Computed values

crystal, space group, functional, remark, result
CuPd(110) on a cubic perovskite-type KTaO3(110) substrate, -, r²SCAN+rVV10, -, interfacial separation 1.81 Å
VMo2TiTe8, "Pmm2, orthorhombic", rev-vdW-DF2, -, ΔEf -0.32 eV atom⁻¹
Pt2TiCaGe, "I-4m2, tetragonal", HISS, -, bulk modulus B 129 GPa
titanite-type CaSi2O5, "C2/c, monoclinic", v2-sregTM, -, theoretical band-gap energy 5.20 eV
BaPrTcN4, P21/m, DFT-r2SCAN, 4f levels left out, theoretical band-gap energy 2.02 eV
OsRe2B6, "P6_3/mmc, hexagonal", DFT-r2SCAN, -, "lowest principal value of ρe-ph at room temperature from the r2SCAN functional 4.65 μΩ cm; ratio of the largest to the smallest principal resistivity calculated with r2SCAN 2.55; electron-phonon resistivity at 77 K in the Ziman approximation 0.73 μΩ cm; phonon-limited (1/ρ)(dρ/dT) at room temperature from r2SCAN 0.438 % per K; τ_Drude (300 K, r2SCAN) 25.1 fs; intraband plasma energy at the r2SCAN level 5.00 eV"
AlScAg2Te4, "I-4, tetragonal", r²SCAN+rVV10, -, average second-order on-site IFC of Ag atoms 49 N/m; average second-order on-site IFC of Sc atoms 130 N/m; average second-order on-site IFC of Al atoms 131 N/m; average second-order on-site IFC of Te atoms 109 N/m
Zr3ON, "R-3, rhombohedral", SevenNet-l3i5 (machine-learned potential), -, bulk modulus B 215 GPa
Mg2Ge, "P-62m, hexagonal", DFT-r2SCAN, -, Fermi-level density of states 0.15 per eV per atom
SrAl4Te7, Pmn21, r²SCAN+rVV10, -, elastic constant C44 7.9 GPa; elastic constant C55 6.2 GPa; elastic constant C66 3.8 GPa
PtTi2Si2, "P4/mbm, tetragonal", DFT-r2SCAN, doubtful, "phonon contribution to the basal-plane electrical resistivity at room temperature 97.63 μΩ cm; ρc (phonon-limited, 300 K) 151.7 μΩ cm; electron-phonon coupling parameter 0.437; electron mean free path at room temperature 3.264 nm"
TbRb3Sb2Te6, "C2/m, monoclinic", r²SCAN+rVV10, -, electron effective mass along a 0.32 mₑ; electron effective mass along [010] 0.34 mₑ; out-of-plane (⊥ ab) electron effective mass m* 5.0 mₑ